Calculated properties

[r²SCAN+U] Ra6PuO8 in Fm-3m: unit cell volume (Z = 4) = 1409 Å³, volume per atom = 23.49 Å³
[HSE06] MgNbFe2 in Fm-3m: unit cell volume (Z = 4) = 257.1 Å³
[PBE] magnesium silicon nitride in #156: unit cell volume (4 atoms) = 44.34 Å³
[HSE06] TiPdGeSi in #31: unit cell volume (Z = 2) = 127.4 Å³
[GFN1-xTB (tight binding)] Al2GaAs3 in #119: conventional cell volume (12 atoms) = 269.3 Å³
[HSE06] FeSi2 in Fm-3m: conventional cell volume (12 atoms) = 150.2 Å³, volume per atom = 12.51 Å³
[PBEsol] HgZnSSe in #186: unit-cell volume (8 atoms) = 191.2 Å³, volume per atom = 23.90 Å³
[r2SCAN] Mg5Zr4 in #139: unit cell volume = 409.8 Å³, number of formula units Z = 2, volume per atom = 22.77 Å³
[r2SCAN] Cu2ZnGeS2Se2 in #42: cell volume V (32 atoms) = 642.9 Å³
[PBE] HfTi3 in #123: conventional cell volume (4 atoms) = 74.75 Å³, volume per atom = 18.69 Å³
[PET-MAD-S 1.6 (machine-learned potential)] Ti3WCu4 in #107: unit cell volume = 223.4 Å³, number of formula units Z = 2
[HSE06] Ti2PdSiGe in #26: volume of the conventional unit cell (Z = 2) = 150.7 Å³, volume per atom = 15.07 Å³